Computed values

| formula | symmetry | system | theory | remark | result |
|---|---|---|---|---|---|
| C10H10Cl2HgN6O2 | P-1 | - | r2SCAN+rVV10 | - | bulk modulus of elasticity 14.5 GPa |
| Pd3ZnB | Cmmm | - | r²SCAN | - | ωp 4.57 eV; Fermi-surface rms average of vF 6.01 ×10⁵ m/s; ρ0λ product 16.1 ×10⁻¹⁶ Ω m²; minimum unscreened plasma frequency 4.16 eV; maximum plasma frequency 4.95 eV; resistivity scaling figure of merit ρλ for the best axis 12.6 ×10⁻¹⁶ Ω m² |
| MgGeZnSe3 | P3m1, No. 156 | under an applied pressure of 1 GPa | PBEsol | - | volume per atom 19.9 Å³ per atom |
| intermetallic CaMg3In9 | C2/m, No. 12 | - | r²SCAN | - | bare intraband plasma frequency ħω_p 5.99 eV; minimum unscreened plasma energy over polarizations 5.63 eV; energy of the lowest-lying plasmon 11.11 eV; plasmonic quality factor −ε1/ε2 at 633 nm 1.2; solar absorptance of an opaque sample 17 %; fraction of daylight transmitted by a 10-nm-thick film 14 % |
| szomolnokite (FeSO4·H2O) | - | - | r2SCAN+U | - | average Bader charge of Fe 1.57 e; average Bader charge of H 0.65 e; average Bader charge of S 4.10 e; average Bader charge of O -1.39 e |
| iron aluminum germanide Fe6AlGe | R-3m, No. 166 | (0001) surface, slab: large | r²SCAN | - | E_ads of COOH (r2SCAN) -1.35 eV; E_ads of HCOO (r2SCAN) -2.26 eV; adsorption energy of COOH relative to that of HCOO at the r²SCAN level 0.908 eV |
| barium diselenide | I41/amd, No. 141 | - | r2SCAN+rVV10 | - | average Bader charge of Ba 1.46 e; average Bader charge of Se -0.73 e |
| intermetallic CaSc3Ru2 | P4/mmm, No. 123 | - | r²SCAN | - | imaginary part of the dielectric constant due to interband transitions at 3 eV 9.8; imaginary part of the dielectric constant due to interband transitions at 5 eV 8.7 |
| C26H34Ag2N10O6 | P-1 | - | r2SCAN+rVV10 | - | electron effective mass at 9° from the a axis 2.8 m0; me* at 13° from c 29 m0 |
| nickel vanadium oxide NiV3O8 | P1, No. 1 | - | r2SCAN+U | - | stiffness matrix element C24 -1.2 GPa; stiffness matrix element C25 -1.4 GPa; stiffness matrix element C26 7.2 GPa; stiffness matrix element C34 -12.9 GPa; stiffness matrix element C35 6.5 GPa; stiffness matrix element C36 5.5 GPa |
| silver bismuth nickel fluoride AgBiNiF6 | P-31c, No. 163 | - | r2SCAN+U | - | separation of the two highest valence bands in the VBM spin channel 0.00 eV |
| Se_N at the Pt(311)/GaN(10-10) interface | - | 2D concentration of 2.02×10¹⁴ atoms per cm² | HSE06 | a lone dopant may differ; an idealized interface; the same calculation in r2SCAN failed its lab check on Si and Ge | E(N site, bulk GaN) − E(main interface site) 3.20 eV; energy of the impurity replacing N in the third atomic layer of GaN with respect to the main interface site 1.18 eV; energy with respect to the main interfacial site when replacing nitrogen in the first atomic layer of GaN 0.00 eV |
| Hg2Mg2Se3Te | P3m1, No. 156 | +1% isotropic strain within the (0001) plane | SevenNet-l3i5+D3(BJ) (machine-learned potential) | - | lowest q = 0 optical phonon frequency ν_opt (minus sign if imaginary) 18.23 cm-1 |
| GeN4H10F6 | P21/c, No. 14 | - | r2SCAN with spin–orbit coupling | - | energy separation of the spin-split valence bands 0.00 meV; α (VB spin splitting) 0.00 eV Å; magnitude of the conduction-band spin splitting 0.00 meV; spin-splitting parameter α of the conduction band 0.00 eV Å |
| intermetallic TiPd2Zn | Fm-3m, No. 225 | - | r²SCAN | - | elastic shear modulus 34.7 GPa; E 97.5 GPa; Poisson ratio 0.40; density ρ 9.20 g/cc; bulk modulus of elasticity 169 GPa; universal anisotropy factor AU 7.1 |
| cadmium uranium oxide Cd2UO5 | C2/c, No. 15 | - | r²SCAN | without LO-TO splitting | ω_max(Γ) 719 cm-1 |
| BiSb3S6 | P21/m, No. 11 | n-type conduction | r2SCAN with spin–orbit coupling | The undoped crystal's own electrons and holes change the coefficient by 10 μV/K or more up to 10¹⁸ per cm³ at 900 K, and the second set's often at heavier doping and lower temperature too. Those values hang on the gap, and on giving electrons and holes the same relaxation time. r2SCAN usually makes a gap too narrow. HSE06 gives these bands a gap of 1.24 eV | maximum power factor per unit relaxation time (PF/τ) at room temperature 4.1 ×10¹⁰ W/(m K² s); maximum power factor per unit relaxation time (PF/τ) at 600 K 8.7 ×10¹⁰ W/(m K² s); maximum power factor per unit relaxation time (PF/τ) at 900 K 13 ×10¹⁰ W/(m K² s) |
| intermetallic MgPd6Sn | P4/mmm, No. 123 | - | r²SCAN | - | principal EFG component Vzz at the Mg site -0.25 ×10²¹ V/m²; magnesium electric field gradient (EFG) asymmetry parameter 0.00; magnitude of CQ(Mg) 1.20 MHz; position of the highest-frequency peak in the magnesium NQR spectrum 0.360 MHz; principal EFG component Vzz at the Sn site 1.83 ×10²¹ V/m²; tin electric field gradient (EFG) asymmetry parameter 0.00 |
| intermetallic Y3AgCd3Ga2 | P-62m, No. 189 | - | r²SCAN | - | principal EFG component Vzz at the Ga site -6.55 ×10²¹ V/m²; gallium electric field gradient (EFG) asymmetry parameter 0.00; magnitude of CQ(Ga) 27.1 MHz; position of the highest-frequency peak in the gallium NQR spectrum 13.5 MHz |
| barium aluminum zirconium oxide BaAl2ZrO6 | P-3m1, No. 164 | - | PBEsol | - | lowest q = 0 optical phonon frequency ν_opt (minus sign if imaginary) 72.50 cm-1; mean clamped-ion dielectric constant 4.232; directionally averaged long-wavelength refractive index 2.057; birefringence Δn (ne − no) 0.030 |
| intermetallic Zr4Nb5 | P-3m1, No. 164 | - | PET-MAD-S 1.6 (machine-learned potential) | doubtful: it relaxed to a cell whose proportions differ from the given one's by over 8% | elastic constant C11 100.1 GPa; elastic constant C12 85.84 GPa; elastic constant C13 82.50 GPa; elastic constant C33 125.0 GPa; elastic constant C44 -20.07 GPa |
| nickel chromium sulfide NiCr5S8 | P2/m, No. 10 | at a temperature of 600 K | r²SCAN | - | phonon frequency below which 50% of the heat is carried for a grain size of 100 nm 82 cm-1; phonon frequency below which 90% of the heat is carried for a grain size of 100 nm 184 cm-1 |
| molybdenum sulfide selenide | P-3m1, No. 164 | - | r2SCAN+rVV10 | - | density of states effective mass for electrons 2.2 m0; electron effective density of states (Nc) at room temperature 8e+19 cm^-3; ΔE to next CB 0.53 eV; valence-band hole effective mass 1.0 m0; hole DOS mass mdh 1.0 m0; VB effective density of states at room temperature 2.7e+19 cm^-3 |
| Al2B4N5Sb | R3, No. 146 | - | r²SCAN | - | effective mass of electrons 1.22 m0 |
| lithium lead tin chloride Li2PbSnCl6 | R3, No. 146 | - | r2SCAN+rVV10 shifted to the HSE06 gap | - | ordinary refractive index at 589 nm 2.07; refractive index nc at 589 nm 2.05 |
| YMg5Sn6 | C2/m | - | r²SCAN | - | imaginary part of the dielectric constant due to interband transitions at 3 eV 16; imaginary part of the dielectric constant due to interband transitions at 5 eV 4.2 |
| intermetallic Sr2MgAu4Ga3 | P-4m2, No. 115 | - | r²SCAN | - | hyperbolic spectral bandwidth Δ(ħω) 0.00 eV; mean interband ε″ (800–2500 nm) 35 |
| Mn2BaTe2S(111) surface | Pmmn, No. 59 | - | r2SCAN+rVV10 | - | E_surf 0.49 J/m^2 |
| iron silicide Fe5Si3 | Pbam, No. 55 | double counting: fixed, bands: pbesol, kelvin: 600 | PBEsol+DMFT at 600 K with a fixed double counting | - | spectral weight on magnetic ions normalised to the total at the poorer edge of the DMFT energy gap, assigned 0 if there is no gap or a broad band sets it 0.00 % |
| KNa2As | Fm-3m | - | HSE06 | - | computed Eg^dir 1.219 eV; hole conductivity effective mass (directional harmonic mean) 0.286 m0; Voigt–Reuss–Hill shear modulus 14.59 GPa; Hill Young's modulus EH 36.42 GPa; elastic constant C11 40.22 GPa; elastic constant C12 15.96 GPa |
| Ca (110)/monoclinic Al2O3 (100) interface | - | - | r2SCAN+rVV10 | - | minimum interfacial distance 2.47 angstrom; interface dipole 0.58 eV |
| MgAl2O4 (100)/SrTiO3 (100) interface, coincidence cell 2 | - | - | r2SCAN+rVV10 | - | minimum interfacial distance 1.87 angstrom |